According to WC, Rb2SnF2Cl4 (C2/m) has a me* of 0.79 m₀. According to PET-OMat-S (machine-learned potential), Y3Ru2Au (P4/mmm) has a lowest Γ-point phonon frequency excluding acoustic modes (imaginary reported as negative) of 52.35 cm-1. According to r2SCAN, Na2Pd3O4 (Immm) (remark: without LO-TO splitting) has a highest-frequency Γ mode without LO–TO splitting of 575 cm-1. At the r2SCAN level, TiIrGe (P-62c) shows a real part of the dielectric constant at a wavelength of 633 nm of 12 and a dielectric loss factor ε″ at 633 nm wavelength of 28. At the HSE06+D3(BJ) level, C16H6Cl2N4 (P2_1/c) (at 2 GPa) shows a calculated min. direct gap of 2.250 eV and a hole eff. mass (directional harmonic avg.) of 2.502 m₀. According to r2SCAN+rVV10, AgInAl4Se8 (C2) has a mean Bader atomic volume of silver of 22.7 Å3, a mean Bader atomic volume of indium of 20.6 Å3, a mean Bader atomic volume of aluminum of 6.4 Å3 and a mean Bader atomic volume of selenium of 35.6 Å3. At the PET-OMat-S (machine-learned potential) level, Mg2Be3STe4 (R3m) shows a bulk modulus B of 45 GPa. At the r2SCAN with HSE06 band edges level, fluorine at the selenium position in Cu2ZnSiSe2S2 (C2) (in the growth that favours it most) shows a defect formation energy ΔHD,q (q = +1, EF = EV) of 0.71 eV and a defect formation energy ΔHD,q (q = -1, EF = EV) of 3.97 eV. According to r2SCAN, K2PtNpO6 (I4/mmm) has a magnetisation μ0M of 0.073 T and a spin polarisation at the Fermi level of -93 %. According to r2SCAN+rVV10, Ba2SiSe2S2 (P21/m) has a phonon cut-off frequency ν_max of 550 cm-1, a highest zone-centre LO frequency of 550 cm-1, an average phonon wavenumber of 176 cm-1, a θD (from mean phonon frequency) of 338 K, a largest phonon DOS gap of 99 cm-1 and a vibrational energy at 0 K of 32.8 meV per atom. At the r2SCAN level, Na4VO4(OH) (Pnma) shows a bulk modulus B of 51 GPa. At the r2SCAN level, PaSc2Co2 (Immm) shows a ⟨q_Bader⟩(Pa) of 0.18 e, a ⟨q_Bader⟩(Sc) of 1.41 e and a ⟨q_Bader⟩(Co) of -1.50 e.